Within r2SCAN meta-GGA, cubic MnPd2Cu [Fm-3m] is found to have a free-carrier plasma energy without interband screening of 5.53 eV, a quasi-static Q_LSPR (−ε1/ε2) at 633 nm of 0.46, an absorptance averaged over the solar spectrum in the opaque limit of 38 %, a VLT (10 nm film) of 29 % and an average interband ε₂ between 800 and 2500 nm of 33. CaRu2Zn3 [P6/mmm] was studied in r2SCAN meta-GGA, where its free-carrier plasma energy without interband screening equals 4.27 eV, its minimum unscreened ħω_p over polarizations equals 2.56 eV, its position of the lowest plasmon resonance equals 12.31 eV, its quasi-static Q_LSPR (−ε1/ε2) at 633 nm equals 0.21, its absorptance averaged over the solar spectrum in the opaque limit equals 40 % and its VLT (10 nm film) equals 29 %. orthorhombic Ba2Rh5Sn4 [Fmmm] was studied in r2SCAN meta-GGA, where its free-carrier plasma energy without interband screening equals 2.96 eV, its minimum unscreened ħω_p over polarizations equals 1.78 eV, its position of the lowest plasmon resonance equals 11.36 eV, its quasi-static Q_LSPR (−ε1/ε2) at 633 nm equals 0.04, its absorptance averaged over the solar spectrum in the opaque limit equals 46 % and its VLT (10 nm film) equals 36 %. orthorhombic Hf [Fmm2] was studied in r2SCAN meta-GGA, where its free-carrier plasma energy without interband screening equals 4.01 eV, its minimum unscreened ħω_p over polarizations equals 3.47 eV, its position of the lowest plasmon resonance equals 16.67 eV, its absorptance averaged over the solar spectrum in the opaque limit equals 40 %, its VLT (10 nm film) equals 24 % and its bandwidth of hyperbolic dispersion equals 0.00 eV.